Simulation summary

Formula; Symmetry; Theory; Result
AlNa3Te3; P21/c; r2SCAN + spin-orbit coupling; "valence spin splitting 0.00 meV; valence spin splitting coefficient α 0.00 eV Å; conduction spin splitting 0.00 meV; conduction spin splitting coefficient α 0.00 eV Å"
Cs2N3Cl; P4/mbm; r2SCAN + spin-orbit coupling; "valence spin splitting 0.00 meV; valence spin splitting coefficient α 0.00 eV Å; conduction spin splitting 0.00 meV; conduction spin splitting coefficient α 0.00 eV Å"
CaSe2; Pa-3; r2SCAN + spin-orbit coupling; "valence spin splitting 0.00 meV; valence spin splitting coefficient α 0.00 eV Å; conduction spin splitting 0.00 meV; conduction spin splitting coefficient α 0.00 eV Å"
C10H18N4O6; P-1; r2SCAN + spin-orbit coupling; "valence spin splitting 0.00 meV; valence spin splitting coefficient α 0.00 eV Å; conduction spin splitting 0.00 meV; conduction spin splitting coefficient α 0.00 eV Å"
BiCdBa2Sb; Cmc21; r2SCAN + spin-orbit coupling; "valence spin splitting 76 meV; valence spin splitting coefficient α 1.4 eV Å; conduction spin splitting 55 meV; conduction spin splitting coefficient α 1.2 eV Å"
SbS8Cl3; P-1; r2SCAN + spin-orbit coupling; "valence spin splitting 0.00 meV; valence spin splitting coefficient α 0.00 eV Å; conduction spin splitting 0.00 meV; conduction spin splitting coefficient α 0.00 eV Å"
Na2SnGeO4; Pmn21; r2SCAN + spin-orbit coupling; "valence spin splitting 0.00 meV; conduction spin splitting 19 meV"
Na4CaGe2Se6; C2; r2SCAN + spin-orbit coupling; "valence spin splitting 23 meV; conduction spin splitting 5 meV"